Within r²SCAN+rVV10, PdGe3Te4 [Imm2] is found to have a hyperbolic bandwidth of 0.00 eV and an average interband ε₂ between 800 and 2500 nm of 71.